Simulation summary

Sc2Zr3IrPt2 (Cmcm)
functional: r²SCAN
unit cell volume: 625.9 Å³
number of atoms in the cell: 32

La6CoPb2 (Amm2)
functional: r²SCAN
unit cell volume (Z = 2): 574.4 Å³
volume per atom: 31.91 Å³

Ba2AcIrO6 (C2/m)
functional: r²SCAN
unit cell volume (20 atoms): 327.4 Å³
volume per atom: 16.37 Å³

OsAl (#221)
functional: r²SCAN
conventional cell volume: 26.88 Å³
number of formula units Z: 1

Au5Ag2 (#15)
functional: PET-MAD-S 1.6 (machine-learned potential)
cell volume V: 497.1 Å³
number of atoms in the cell: 28

strontium metaphosphate (#12)
functional: r²SCAN
conventional cell volume (18 atoms): 199.0 Å³

NbWSe5 (P21/m)
functional: GFN1-xTB (tight binding)
unit cell volume (14 atoms): 258.2 Å³
volume per atom: 18.44 Å³

AgPd5Te8 (F-43m)
functional: r²SCAN
unit cell volume (Z = 4): 1464 Å³

U2NiCdSn2 (#187)
functional: SOGGA11
remark: doubtful
unit cell volume (6 atoms): 129.4 Å³

RbSrBiBr6 (P312)
functional: CAM-B3LYP
unit cell volume: 390.1 Å³
number of formula units Z: 1
volume per atom: 43.35 Å³

CaLaIn4 (Imm2)
functional: HISS
cell volume V: 334.0 Å³
number of atoms in the cell: 12

Bi4SnTe7 (#164)
functional: rev-vdW-DF2
unit-cell volume (Z = 1): 412.8 Å³

CaTi2In2Ga2 (#44)
functional: HSE03
unit cell volume (Z = 2): 281.8 Å³

SrLaPrCo2ThO8 (#8)
functional: HSE
volume of the conventional unit cell: 390.9 Å³
number of atoms in the cell: 28

LiNiB (#180)
functional: r²SCAN
unit-cell volume (Z = 6): 174.6 Å³

CoZnSi (#11)
functional: AM05
unit cell volume (Z = 2): 79.56 Å³